First-principles data

With r2SCAN+rVV10, we obtain for Nb$_{2}$Fe$_{3}$Co (P6$_{3}$/mmc, #194) (remark: the magnetic order is undecided) a magnetic moment of 8.69 μB/formula unit.
With DFT (PBE), we obtain for ReCoP (Pnma, #62) a magnetic moment of 0.00 μB/formula unit.
Calculations on ScSe$_{2}$ (C2/m, #12) with DFT (r2SCAN) yield a magnetic moment of 0.00 μB/formula unit.
Calculations on B4AsP3 (P-43m) with DFT (r2SCAN) yield a magnetic moment of 0.00 μB/formula unit.